First-principles data

Crystal, Symmetry, Theory, Volume of the conventional unit cell (8 atoms) [Å³], Volume per atom [Å³]
PdSi, F-43m, DFT-PBEsol, 156.4, 19.55